Simulation summary

crystal	symmetry	case	method	remark	result
tetragonal rubidium dihydrogen phosphate	-	-	r2SCAN	has imaginary modes	maximum imaginary frequency in the phonon spectrum (given as negative) -759 1/cm; highest lattice vibrational frequency 1407 1/cm; frequency of the uppermost LO branch as q → 0 1385 1/cm
barium metavanadate (BaV2O6)	C2/m	-	r2SCAN	-	principal EFG component Vzz at the Ba site -20.9 ×10²¹ V/m²; asymmetry parameter η of the Ba EFG tensor 0.51; Ba quadrupolar coupling magnitude 119 MHz; position of the highest-frequency peak in the barium NQR spectrum 62.1 MHz; principal EFG component Vzz at the V site -4.66 ×10²¹ V/m²; asymmetry parameter η of the V EFG tensor 0.50
Ba4Bi2O	I4/mmm	-	PBEsol+D3	-	volume per atom 35.5 Å^3/atom
YCN2F	P21/m	interstitial F (F_{i}), equilibrated with the crystal's decomposition phases	r2SCAN with HSE06 band edges	further charges may be stable	formation energy in the 0 charge state with the Fermi level at the valence band maximum 3.80 eV; formation energy in the -1 charge state with the Fermi level at the valence band maximum 4.95 eV